crystal; symmetry; functional; result
As1 Ga1 Po1 Zn1; P6₃mc; DFT-r2SCAN; net moment per formula unit 0.00 μB
As2 Ni4 Zr1; P4₂/mnm; DFT-r2SCAN; net moment per formula unit 0.57 μB
FeCoAs; P-62m; DFT-r2SCAN; net magnetic moment 0.00 μB per formula unit
Ag5 Sb1 Te4; Cmc2₁; r2SCAN+rVV10; total spin moment per formula unit 0.00 μB
ReO2; Pbcn; DFT-r2SCAN; magnetic moment 0.00 μB per formula unit
anti-Ruddlesden-Popper Ba₄Sb₂O; I4/mmm; DFT-PBE; magnetic moment 0.00 μB/formula unit
Mg2RuCl6; R-3; r2SCAN+rVV10; total magnetic moment per formula unit 0.00 μB
cesium tetraiodogallate; P4₂/nmc; rev-vdW-DF2; total spin moment per formula unit 0.00 μB